Calculations on Nb4W3Cr (space group P4/mmm) with r²SCAN yield a density of states at the Fermi level of 0.72 per eV per atom.
Calculations on Co$_5$Fe$_2$ (space group R$\bar{3}$m) with r²SCAN (remark: metallic, and in good metals electrons carry most of the heat) yield a Pugh's ratio B/G of 1.88, a longitudinal wave velocity of 6.33 km/s, a shear wave velocity of 3.53 km/s, an average sound velocity of 3.93 km/s, a θ$_{Debye}$ of 523 K and a minimum phonon thermal conductivity of 1.5 W/(m·K).
With r²SCAN, we obtain for Mn$_2$Pd$_9$Te (space group P4/mmm) a V/N of 15.5 A^3/atom.
With r²SCAN, we obtain for AuSnSb (space group P213) (+1% biaxial strain in the (001) plane) an electronic density of states near the Fermi level (within about 0.4 eV) of 0.393 states/eV per atom, a strain energy of 2.508 meV/atom and an average in-plane stress (σ$_{xx}$ + σ$_{yy}$)/2 (tensile > 0) of 1.532 GPa.
With r2SCAN+U, we obtain for AgCu$_4$O$_{12}$P$_3$ (space group C2/c) a V$_{zz}$(Ag) of -5.55 ×10²¹ V/m² and a η$_Q$(Ag) of 1.
Calculations on Co3Si (space group Pm-3m) (+0.75% biaxial strain in the (111) plane) with PBEsol yield a lowest optical phonon frequency at Γ (imaginary shown as negative) of 189.8 cm^-1.
Calculations on the cubic BeS(110)/orthorhombic LaScO$_3$(001) interface with r2SCAN+rVV10 with HSE06 band edges yield a VBM of BeS relative to LaScO$_3$ of 2.42 eV and a CBM of BeS relative to LaScO$_3$ of 0.66 eV.
With r²SCAN, we obtain for TiRhBi (space group F-43m) a largest thickness-shear coupling k² of 11.6 %, a max. e31,f (clamped film) of 1.60 C/m2 and a maximum energy harvesting figure of merit of 9.5 GPa.
With r2SCAN+rVV10, we obtain for ordered AlSe$_{0.25}$S$_{0.75}$ (space group P6$_3$/mmc) a shear modulus of 20 GPa and an E-modulus of 50 GPa.
With PBEsol, we obtain for HfZn$_7$ (space group Fm$\bar{3}$m) a lowest optical phonon frequency at Γ (imaginary shown as negative) of 20.39 cm^-1.
Calculations on Cr$_2$K$_2$MnSe$_6$ (space group C2/m) with r2SCAN+rVV10 shifted to the HSE06 gap yield a n (λ = 589 nm, E nearly ⊥ ab) of 2.82, a RI at 589 nm (vibration direction 6° from a) of 3.18 and a refractive index n$_b$ at 589 nm of 3.30.
Calculations on the monolayer WSi$_2$N$_4$/Cu(110) interface with r2SCAN+rVV10 with HSE06 band edges (remark: this method failed a lab check: a barrier's change between two contacts, against spectra) yield a φ$_{Bn}$ of 0.442 eV and a φ$_{Bp}$ of 2.252 eV.
With r²SCAN, we obtain for the GaPt$_2$Si(001) surface (space group P2$_1$/m) (12.5 Å thick film) an average nearest-neighbour interatomic distance of 2.436 Å, a distance between the top and bottom atomic planes of the slab of 11.27 Å and a minimum atomic pair distance r$_{min}$ of 2.383 Å.
With MACE-MPA-0+D3(BJ) (machine-learned potential), we obtain for AlCd$_2$NaSSe$_3$ (space group Cm) a K$_0$ of 34 GPa.
Calculations on Fe$_6$Li$_9$MnO$_{32}$P$_8$ (space group Pm) with r2SCAN+U (remark: the magnetic order is undecided) yield a maximum local magnetic moment of 4.22 Bohr magnetons, a saturation magnetisation μ_0M_s of 0.12 T and an energetic preference for ferromagnetism over the lowest-lying alternative ordering of -16 meV per magnetic atom.
Calculations on CdZn3Se4 (space group Amm2) with r2SCAN+rVV10 yield a vibrational contribution to the free energy at 50 K of 26 meV/atom, a vibrational contribution to the free energy at 100 K of 21 meV/atom, a vibrational contribution to the free energy at 200 K of -2 meV/atom, a vibrational contribution to the free energy at 298 K of -36 meV/atom, a vibrational contribution to the free energy at 600 K of -184 meV/atom and a vibrational contribution to the free energy at 1000 K of -440 meV/atom.
With PBEsol, we obtain for As$_2$Rh$_2$Sr (space group I4/mmm) an electronic density of states near the Fermi level (within about 0.2 eV) of 0.630 states/eV per atom.
Calculations on Al$_2$GaP$_2$Sb (space group I$\bar{4}$m2) with PET-OMat-S (machine-learned potential) yield a Voigt–Reuss–Hill shear modulus of 37.07 GPa, a Hill-averaged Young's modulus of 93.59 GPa, a second-order elastic constant C$_{11}$ of 122.8 GPa, a second-order elastic constant C$_{12}$ of 24.91 GPa, a second-order elastic constant C$_{13}$ of 48.62 GPa and a second-order elastic constant C$_{33}$ of 101.1 GPa.
With r²SCAN, we obtain for GaInS$_4$Zn (space group I$\bar{4}$) an average frequency weighted by the Zn partial VDOS of 145 cm^-1, an average frequency weighted by the In partial VDOS of 127 cm^-1, an average frequency weighted by the Ga partial VDOS of 184 cm^-1 and an average frequency weighted by the S partial VDOS of 260 cm^-1.
With r²SCAN, we obtain for HfRu$_2$Y (space group P4/mmm) a maximum ρλ over the transport axes of 12.3 ×10⁻¹⁶ Ω m².
With r2SCAN with spin–orbit coupling, we obtain for IrNiRh (space group C2/m) an orbital magnetic moment of nickel with spins along the b axis of 0.028 Bohr magnetons, an orbital magnetic moment of rhodium with spins along the b axis of 0.031 Bohr magnetons, an orbital magnetic moment of iridium with spins along the b axis of -0.004 Bohr magnetons, an orbital moment per Ni atom for M ∥ [0.13 0 1] of 0.045 Bohr magnetons, an orbital moment per Rh atom for M ∥ [0.13 0 1] of 0.035 Bohr magnetons and an orbital moment per Ir atom for M ∥ [0.13 0 1] of -0.006 Bohr magnetons.
With HSE06, we obtain for an interstitial Cu atom (Cu$_{i}$) in a-TeO$_2$ (arithmetic mean over sites) (remark: this method missed its lab check; a learned potential made the glass) an ε$_{vert}$(0→-1) − E$_{VBM}$ of 3.25 eV, an unrelaxed charge transition level, energy below E$_{CBM}$, 0 → -1 in the 0 geometry of 0.67 eV, an ε$_{vert}$(-1→0) − E$_{VBM}$ of 0.90 eV and an unrelaxed charge transition level, energy below E$_{CBM}$, -1 → 0 in the -1 geometry of 3.02 eV.
With PBEsol, we obtain for a (010) slab of scandium sesquisulfide (Sc$_2$S$_3$) (space group C2/c) (5.4 Å thick film) a surface energy of 0.59 J m⁻².
Calculations on Au$_5$Ga$_2$La (space group Immm) with r²SCAN yield a maximum ρλ over the transport axes of 20.9 ×10⁻¹⁶ Ω m².